First-principles data

FePt2O6 [P-31m] | r2SCAN | density of states at the Fermi energy including spin-orbit interaction 0.65 per eV per atom | E_coh with spin-orbit coupling 4.36 eV atom⁻¹
ScMn3Ge2 [P63/mmc] | r2SCAN | worst-axis ρ_0λ 19.9 ×10⁻¹⁶ Ω m² | transport spin polarisation 13 %
AcScPd2Ga2 [P-3m1] | r2SCAN | Fermi-level DOS projected onto Ac 6d orbitals (per eV per Ac atom) 0.71 | Fermi-level DOS projected onto Ac 5f orbitals (per eV per Ac atom) 0.13 | Fermi-level DOS projected onto Sc 3d orbitals (per eV per Sc atom) 0.82 | Fermi-level DOS projected onto Pd 4d orbitals (per eV per Pd atom) 0.20 | Fermi-level DOS projected onto Ga 4s orbitals (per eV per Ga atom) 0.023 | Fermi-level DOS projected onto Ga 4p orbitals (per eV per Ga atom) 0.87
Cu4Ag3 [I4/mmm] | r2SCAN | mean interband ε″ (800–2500 nm) 7.8